Computed values

FrTaBr6 in C2/c
functional: r2SCAN+rVV10
E_hull: 0.0 meV per atom
mass density: 5.51 g/cm3
formation energy E_f calculated with spin–orbit coupling (SOC): -1.355 eV/atom

beta-Sr₂CrO₄
functional: r2SCAN+U
E_hull: 0.0 meV per atom
mass density: 4.70 g/cm3

MnC₄H₄O₄·4H₂O in P1̄, triclinic
functional: r2SCAN+U+rVV10
E_hull: 51 meV per atom
mass density: 1.98 g/cm3

Tl₂AcNp₃O₁₂ in C2/m, monoclinic
functional: r2SCAN+U
E_hull: 52 meV per atom
mass density: 8.13 g/cm3